Computed values

With GAM, we obtain for K2Zn2AsSb (space group P-6m2, No. 187) (remark: without LO-TO splitting) a highest-frequency Γ mode without LO–TO splitting of 193 cm^-1.

With r²SCAN, we obtain for Ba2ScVO6 (space group Fm-3m, No. 225) a square root of the per-axis mean-square displacement (MSD) of Ba at 0 K of 0.035 angstrom, a square root of the per-axis mean-square displacement (MSD) of Sc at 0 K of 0.046 angstrom, a square root of the per-axis mean-square displacement (MSD) of V at 0 K of 0.042 angstrom and a square root of the per-axis mean-square displacement (MSD) of O at 0 K of 0.058 angstrom.